DFT results

Q: What does r²SCAN+rVV10 with HSE06 band edges give for Cd on Cs's site in CsErCdTe3 (Cmcm)?
A: The number of unpaired electrons (q = +1) is 0.00, the number of unpaired electrons (q = 0) is 1 and the number of unpaired electrons (q = -1) is 0.00.

Q: What does r²SCAN give for SrAs2O6 (P-31m)?
A: The phononic thermal conductivity κ_ph parallel to the crystallographic a axis at 300 K from the BTE at the r2SCAN level is 16.30 W/m-K, the BTE-calculated b-direction phonon thermal conductivity κ_ph at 300 K in r2SCAN is 16.30 W/m-K, the phonon thermal conductivity along the c axis at 300 K from r2SCAN Boltzmann transport calculations is 6.77 W/m-K, the mean free path above which phonons carry half of the heat at 300 K (Boltzmann transport, r²SCAN) is 29.3 nm, the lattice contribution to the thermal conductivity at 300 K (directional average, single isotope per element, r2SCAN + BTE) is 13.18 W/m-K and the Γ_4ph/Γ_total of heat-carrying phonons at 300 K (r2SCAN, BTE) is 4.6 %.

Task: estimate the r²SCAN+rVV10 result for FePdSb6 (Pn-3).
Answer: cell volume per atom 24.4 A^3/atom

Q: What does r²SCAN+U give for ScCr2VO6 (R3)?
A: The density-of-states mass of conduction electrons is 14 mₑ, the effective density of states for electrons at T = 300 K is 1.2e+21 cm⁻³, the energy offset of the next same-spin conduction band is 0.62 eV, the separation between the spin-up and spin-down conduction band minima is 0.60 eV, the hole effective mass is 11 mₑ and the m*_DOS,h is 13 mₑ.

Task: estimate the r²SCAN result for LiMgPtSb (F-43m).
Answer: C11 113 GPa, C12 84.9 GPa and C44 61.2 GPa

Q: What does r²SCAN give for MgGe2O5 (P-1)?
A: The hole effective mass at 25° from the c* axis is 3.1 mₑ, the hole eff. mass (19° from bc-plane normal) is 3.7 mₑ and the hole effective mass at 28° from the b axis is 8.7 mₑ.

Q: What does HSE give for CaSn2O5 (Pbam)?
A: The computed direct band gap is 4.08 eV.

Task: estimate the r²SCAN+U result for Sr2ZrWO6 (P-1).
Answer: total magnetic moment per atom 0.00 Bohr magnetons per atom

Task: estimate the r²SCAN+U result for BiMnWO6 (Cc).
Answer: magnetic moment at the Mn site 3.33 μB

Task: estimate the r²SCAN with HSE06 band edges result for Pt on In2AsP(110) (remark: this method failed a lab check: a barrier's change between two contacts on one III–V crystal; this method failed a lab check: a barrier's change between two nitrides or other such compounds on Si or Ge).
Answer: Φ_Bn 0.0242 eV and Φ_Bp 0.727 eV

Task: estimate the HSE result for nitrogen on the gallium site (N_Ga) in hexagonal GaN.
Answer: zero-phonon energy for hole capture at a centre of charge 0 2.03 eV, d_FC (hole capture, initial charge state 0) 0.73 eV, average phonon energy ⟨ħω⟩ for hole trapping at a defect of charge 0 56 meV, lower bound to the Huang-Rhys S factor for hole capture at a centre in charge state 0 13.0, ΔE_b (classical, nonradiative hole capture, q = 0) 0.59 eV and peak photon energy emitted if hole capture by the 0 charge state is radiative 1.30 eV

Q: What does HSE give for C5H6N2NiO6 (P-1)?
A: The largest absolute integrated magnetization in any Ni atomic sphere is 1.72 μB.

Task: estimate the r²SCAN result for LaRh2Si2N (I4/mmm) (remark: without LO-TO splitting).
Answer: ω_max(Γ) 968 1/cm

Task: estimate the r²SCAN+rVV10 with HSE06 band edges result for R-3m CdCl2(0001) on Pnma GeSe(100).
Answer: valence band offset ΔE_v (positive if lower in the substrate) -3.89 eV and conduction band offset ΔE_c (positive if lower in the substrate) -0.36 eV

Task: estimate the r²SCAN+rVV10 result for C2H16N2Na4O16P4Zn (P-1).
Answer: C44 16.4 GPa, C55 24.9 GPa, C66 19.8 GPa, C14 -0.5 GPa, C15 -8.7 GPa and C16 4.6 GPa

Q: What does r²SCAN give for CaPtZn2Si (Imm2)?
A: The (ρλ)_max (worst transport axis) is 13.3 ×10⁻¹⁶ Ω m².

Task: estimate the r²SCAN+rVV10 result for Pm-3m TmAu(110) on Fm-3m CrN(100).
Answer: shortest interatomic distance across the interface 2.26 Å and dipole potential step across the interface -0.27 eV

Task: estimate the r²SCAN+rVV10 result for C13H13N3O3 (P-1).
Answer: NN C–H separation 1.08 Å, NN O–N separation 1.24 Å, NN C–N separation 1.33 Å, shortest C–C bond length 1.35 Å and NN C–O separation 1.35 Å

Task: estimate the r²SCAN result for Sr2CaNi7B2 (R-3m) (remark: metallic, and in good metals electrons carry most of the heat).
Answer: B/G 2.06, P-wave velocity V_P 5.09 km s⁻¹, transverse sound velocity 2.76 km s⁻¹, Debye sound velocity v_D 3.08 km s⁻¹, θ_D 381 K and κ_ph,min 1.0 W/m-K

Task: estimate the r²SCAN+Gutzwiller result for NaNb6Se8 (I-42m).
Answer: Gutzwiller mass enhancement m*/m 1.09 and Gutzwiller rms local moment √⟨m_z²⟩ at the most magnetic site 1.682 μB

Q: What does r²SCAN give for La5Pd2Ge2 (Cmce)?
A: The EFG V_zz (Pd) is -6.77 ×10²¹ V/m², the asymmetry parameter η of the Pd EFG tensor is 0.02, the Pd quadrupolar coupling magnitude is 108 MHz, the highest NQR transition frequency for Pd is 32.4 MHz, the EFG V_zz (Ge) is 9.80 ×10²¹ V/m² and the asymmetry parameter η of the Ge EFG tensor is 0.38.

Q: What does r²SCAN give for the (110) surface of Sc2OsIr (Fm-3m)?
A: The electron work function is 4.21 eV.

Q: What does r²SCAN give for Sc5Ru4In (P4/mmm)?
A: The volume-specific absorption cross-section σ_abs/V of a small sphere in H₂O (400–700 nm) is 14 μm²/μm³ and the volume-specific absorption cross-section σ_abs/V of a small sphere in H₂O (700–1350 nm) is 8.9 μm²/μm³.

Q: What does B3LYP give for rock-salt ThS?
A: The formation energy per atom is -1.93 eV per atom.
Experimentally, it has a formation enthalpy of -94.5 kcal/mol (single crystal, 298 K).